## Co4NiGa (P-6)
r²SCAN results
unit cell volume: 66.60 Å³
number of atoms in the cell: 6